Simulation summary

compound; symmetry; functional; remark; result
HfCo; Cmcm, orthorhombic; r²SCAN; -; total magnetic moment 0.00 μB/formula unit
Rb3NaU2S6; C2/m, monoclinic; r2SCAN+rVV10; -; magnetic moment 4.00 μB per formula unit
URuIn5; P4/mmm, tetragonal; optB86b-vdW; not the ground state; net magnetic moment 2.22 μB/formula unit
NdPd3H4; I4/mmm, tetragonal; r2SCAN+rVV10; 4f moments left out; net moment 0.00 μB per formula unit
FePbTeO6; P-31c, trigonal; mBEEF; another spin order may be lower; magnetic moment 2.00 μB per formula unit
Pd4GaSi; Pmc21, orthorhombic; r²SCAN; -; total spin moment 0.00 μB per formula unit
Au2In2Bi; P63/mmc, hexagonal; r²SCAN; -; net moment 0.00 μB/formula unit
Na3In2; P4132, cubic; r²SCAN; -; total spin moment 0.00 μB per formula unit
AlB2-type yttrium diboride; P6/mmm, hexagonal; r²SCAN; -; total magnetic moment per formula unit 0.00 μB
Cd3MgCo2O6; P31m, trigonal; r2SCAN+rVV10; not the ground state; magnetic moment per formula unit 6.05 μB
EuAu5; P6/mmm; r²SCAN; -; total magnetic moment 7.09 μB/formula unit
Ca3AsCl3; Pm-3m; r2SCAN+rVV10; -; total magnetic moment 0.00 μB per formula unit
Sr2Y2Fe4O11; Pm, monoclinic; r²SCAN; -; net moment per formula unit 0.00 μB
α-MnMoO4; C2/m; r²SCAN; -; magnetic moment 0.00 μB/formula unit
Fe4Se3S3; R32; r²SCAN; another spin order may be lower; net moment 10.57 μB/formula unit
HfTaZnGa4Ge; P2; r²SCAN; -; magnetic moment 0.00 μB per formula unit
Mg2ZrCu; P4/mmm, tetragonal; r²SCAN; -; magnetic moment per formula unit 0.00 μB
Sr2Au2CoO2S2; I4/mmm; PBEsol; another spin order may be lower; magnetic moment per formula unit 2.22 μB
MgIn2Ga; Amm2, orthorhombic; r²SCAN; -; magnetic moment per formula unit 0.00 μB
Ba4CaLaFe6O16; P4/mmm; r2SCAN+U; -; total spin moment 9.00 μB/formula unit
CuCrF5; C2/c; r²SCAN; -; net moment per formula unit 0.00 μB
Ni2In2O5; C2/m, monoclinic; r2SCAN+U; -; net moment per formula unit 0.00 μB
BaCoS2O8; R-3; WC; -; total magnetic moment per formula unit 3.0 μB
In2TiFCl4; P4/mmm; PBEsol; another spin order may be lower; net magnetic moment 1.00 μB/formula unit